According to hybrid DFT (HSE06), Sn3(PO4)F3 [R3] has a unit cell volume (hexagonal axes) of 607.2 Å³, a number of formula units Z of 3 and a volume per atom of 18.40 Å³. At the r2SCAN+U+rVV10 level, Rb3Mn2F9 [C2] shows a unit-cell volume (28 atoms) of 421.1 Å³. According to r2SCAN+U, Nb2VO5 [P21/c] has a cell volume V of 361.9 Å³ and a number of formula units Z of 4. At the DFT (PBEsol) level, Pb2ZnSSe2 [I4mm] shows a conventional cell volume of 295.1 Å³ and a number of atoms in the cell of 12.